Calculated properties

Tl3Mn2CrS6 (space group C2/m, No. 12) / DFT (r2SCAN) / Mn magnetic moment: 3.85 Bohr magnetons / Cr magnetic moment: 2.83 Bohr magnetons
Ni3PtN (space group Pm-3m) / DFT (r2SCAN) / Ni magnetic moment: 0.43 Bohr magnetons / Pt magnetic moment: 0.29 Bohr magnetons